| Compound | Symmetry | Theory | Remark | Result |
|---|---|---|---|---|
| Ag4Hf3S8 | P213 | r2SCAN | - | total magnetic moment 0.00 μB per formula unit |
| NiMn2F6 | C2/c | r²SCAN+U | - | net magnetic moment 0.00 μB per formula unit |
| Mn9Ga8S20 | P3m1 | r2SCAN | the magnetic order is undecided | total spin moment 5.00 μB/formula unit |
| CaCu4O3 | Pmmm | r2SCAN | - | magnetic moment 0.00 μB per formula unit |
| RbAuS | Cmcm | PBE | - | magnetic moment 0.00 μB per formula unit |
| TaMnRh6 | P4/mmm | LDA | other calculations of this phase find no net moment | total magnetic moment 2.75 μB per formula unit |
| C6H4CoN4O2 | P212121 | r²SCAN+rVV10 | - | magnetic moment per formula unit 0.00 μB |
| LiMnPO4 | P-421m | revPBE | not the ground state | net moment 5.00 μB/formula unit |
| Sn4SiSe6 | Cc | r²SCAN+rVV10 | - | magnetic moment 0.00 μB/formula unit |
| MnAu3In | P21/m | r2SCAN | - | magnetic moment per formula unit 0.00 μB |
| La2AgIn | Fm-3m | PBE | - | magnetic moment per formula unit 0.37 μB |
| CsRb2MoF6 | P21/c | r²SCAN+U | - | total spin moment per formula unit 3.0 μB |